| formula | symmetry | functional | result |
|---|---|---|---|
| tetragonal perovskite SrHfO₃ | - | r²SCAN | mean electronic permittivity 4.08 |
| CuInTeS | No. 9 | r2SCAN+rVV10 and r2SCAN | mean electronic permittivity 10.55 |
| Ti₂Ru₃As₂ | No. 160 | r²SCAN | mean electronic permittivity 26.38 |
| Ag₂PtF₆ | No. 136 | r²SCAN | mean electronic permittivity 3.70 |
| ordered Hf₀.₇₅Zr₀.₂₅O₂ | No. 2 | r²SCAN | mean electronic permittivity 4.60; mean static permittivity 17.7; mean polar phonon 81 meV; mean phonon 46 meV |
| Cu2CdSiTe2S2 | Fmm2 | r²SCAN | mean electronic permittivity 8.75 |